With r2SCAN meta-GGA, we obtain for the lanthanum palladium gold germanide La2Pd3AuGe4 (P-4m2) a states at Fermi level with spin-orbit coupling of 0.42 per eV per atom.